Crystal  Space group  Case  Method  Remark  Result
tetragonal Mg2HfRh4In  P4/mmm  -  PET-OMat-S (machine-learned potential)  -  lowest optical phonon frequency at Γ (imaginary shown as negative) 97.23 cm^-1
rhombohedral HfTi2MnCo8  R3m  -  DFT (r2SCAN)  -  electric field gradient (EFG) Vzz at hafnium nuclei 0.18 ×10²¹ V/m²; asymmetry parameter of the electric field gradient at Hf 0.00; magnitude of CQ(Hf) 14.4 MHz; highest nuclear quadrupole resonance frequency of hafnium 3.09 MHz; electric field gradient (EFG) Vzz at manganese nuclei 0.37 ×10²¹ V/m²; asymmetry parameter of the electric field gradient at Mn 0.00
monoclinic MgSbSe2I  C2/m  +1.6% uniaxial strain along [100], other dimensions held  DFT (PBEsol)  -  calculated bandgap energy 1.4 eV
cubic Rb2CaNpO6  Fm-3m  -  DFT (r2SCAN)  -  L* value 48; colour parameter a* -2; b* (CIELAB color) -14; C*ab 15
amorphous aluminum niobium hafnium oxide (Al0.44Nb0.29Hf0.27O1.925)  -  -  r²SCAN+rVV10  a learned potential made the glass  ρ 5.54 g cm⁻³
Sr3Mg2Pd4  C2/m  -  DFT (r2SCAN)  -  imaginary part of the interband dielectric function at 0.5 eV 73; imaginary part of the interband dielectric function at 0.75 eV 36; imaginary part of the interband dielectric function at 1 eV 21; imaginary part of the interband dielectric function at 1.25 eV 14; imaginary part of the interband dielectric function at 1.5 eV 9.9; imaginary part of the interband dielectric function at 2 eV 7.7
monoclinic NbW2Mo8  C2/m  -  DFT (r2SCAN)  -  number of 4d electrons per niobium atom in filled states 4.2; mean energy of the filled niobium 4d states measured from the Fermi level -2.67 eV; number of 5d electrons per tungsten atom in filled states 4.8; mean energy of the filled tungsten 5d states measured from the Fermi level -3.01 eV; number of 4d electrons per molybdenum atom in filled states 5.2; mean energy of the filled molybdenum 4d states measured from the Fermi level -2.86 eV
tetragonal ordered Cs0.5K0.5CuC2  P4/mmm  +0.5% biaxial strain in the (001) plane  DFT (r2SCAN)  -  strain energy 0.101 meV/atom; ⟨σ∥⟩ (tension positive) 0.202 GPa